First-principles data

RbAm(NH2)3 (space group C2/c) by DFT-r2SCAN → mean Bader charge (Rb) 0.81 e, mean Bader charge (Am) 1.62 e, mean Bader charge (N) -1.38 e, mean Bader charge (H) 0.29 e
Co2TlSe2 (space group I4/mmm), (101) surface, 3.6 Å film by DFT (LDA) → density of states within about 0.2 eV of the Fermi level 1.036 states/eV per atom
Li2NaTaS4 (space group P-42m), +4.5% biaxial strain in the (001) plane by r2SCAN+D3(BJ) → lowest optical phonon at the zone centre (negative if imaginary) 62.80 cm⁻¹, mean electronic relative permittivity 2.560, long-wavelength refractive index (mean over directions) 1.600, birefringence (extraordinary less ordinary index) -0.075
NOF (space group P212121) by r2SCAN+rVV10 → elastic constant (C44) 9.3 GPa, elastic constant (C55) 7.2 GPa, elastic constant (C66) 5.6 GPa
TiCr5Al2 (space group P-4m2) by DFT-HSE06 (remark: doubtful: it includes the strain energy of another functional's geometry) → formation energy 0.65 eV per atom
Sr2ZrO4 (space group Pbam) by DFT-r2SCAN → Frohlich binding (hole) 338 meV, Frohlich binding (electron) 180 meV
LiAsTeO6 (space group P-31c) by DFT-r2SCAN → electron effective mass 0.49 electron masses
YbCu4Al8 (space group I4/mmm) by DFT-r2SCAN → elastic constant (C11) 210 GPa, elastic constant (C12) 69.1 GPa, elastic constant (C13) 55.7 GPa, elastic constant (C33) 217 GPa, elastic constant (C44) 72.1 GPa, elastic constant (C66) 81.7 GPa
K4Ti4OBr12 (space group C2/m) by r2SCAN+U+rVV10 → mean Bader basin volume (K) 22.1 Å³, mean Bader basin volume (Ti) 10.6 Å³, mean Bader basin volume (O) 13.4 Å³, mean Bader basin volume (Br) 37.8 Å³
Mg2NiRh2PdZn2 (space group P-4m2) by DFT-r2SCAN → mean Bader basin volume (Mg) 5.0 Å³, mean Bader basin volume (Ni) 15.5 Å³, mean Bader basin volume (Rh) 20.4 Å³, mean Bader basin volume (Pd) 19.1 Å³, mean Bader basin volume (Zn) 12.2 Å³
AuZn4Ga (space group P4/mmm), (110) surface, 4.8 Å film by DFT-HSE06 → calculated band gap 0.00 eV
Cu3TaTeSe2S (space group Cm) by DFT-r2SCAN → powder d 11.7 pm/V, largest d with pump and harmonic polarised alike 18.3 pm/V, Miller ratio 0.057 pm/V
ZnCoF6 (space group R-3) by r2SCAN+U → percent change of axes for 1 percent of volume (a) 0.50, percent change of axes for 1 percent of volume (c) -0.01
LaZr2Zn (space group P4mm) by DFT-r2SCAN → mean Bader basin volume (La) 26.9 Å³, mean Bader basin volume (Zr) 23.3 Å³, mean Bader basin volume (Zn) 22.8 Å³
FeTh2S5 (space group C2/c) by DFT-r2SCAN → hole mass (normal to the ab plane) 2.8 m_e, hole mass (along a) 7.4 m_e, hole mass (along b) 7.8 m_e
Na2Cu(OH)4 (space group Pna21) by DFT-r2SCAN → site moments (Cu) 0.68 μB